hcp Cd (space group P63/mmc) | r²SCAN | D(E) averaged from about 0.2 eV below to about 0.2 eV above EF: 0.213 states/eV per atom | average Fermi velocity: 13.85 10⁵ m/s | polarization-averaged intraband plasma energy: 7.787 eV | Drude ħω_p (ab-plane component): 7.508 eV | c-axis Drude plasma frequency: 8.317 eV | direction-averaged resistivity scaling figure of merit (ρ0λ): 13.01 10⁻¹⁶ Ω m²
AlTlS2 (space group I4/mcm, #140) | r2SCAN+rVV10 | mean atomic volume: 23.2 Å³/atom
LiCs2BS3 (space group Pc, #7) | PBE | mean atomic volume: 37.5 Å³/atom
YRbTe2 (space group P63/mmc, #194) | r²SCAN | mass density: 4.74 g/cm³ | formation energy with respect to competing phases: -127 meV per atom | cohesive energy: 4.01 eV per atom
NbRuN2 (space group P-6m2, #187) | PBEsol | calculated E_gap: 0.00 eV
Ba4S3O (space group Pm-3m, #221) | PBEsol | K0: 50 GPa
PdRuGe (space group F-43m) | PET-OMat-S (machine-learned potential) | mean atomic volume: 16.3 Å³/atom
Cd2Rb (space group Imma, #74) | r²SCAN | mean atomic volume: 33.7 Å³/atom
SrV2O6 (strontium metavanadate) (space group C2/m, #12) | r2SCAN+rVV10 | shear modulus: 35 GPa | E: 85 GPa
Hf4B2Te3 (space group R3m) | r2SCAN+rVV10 | mass density: 9.96 g/cm³ | cohesive energy: 6.02 eV per atom | DOS at the Fermi level: 0.54 per eV per atom
Pt3Zr3Lu2 (space group Cmcm, #63) | r²SCAN | magnetic moment: 0.00 μ_B/atom
ScTeCl (space group Pmmn, #59) | r2SCAN+rVV10 | mass density: 4.03 g/cm³ | formation energy with respect to competing phases: 42 meV per atom | cohesive energy: 4.55 eV per atom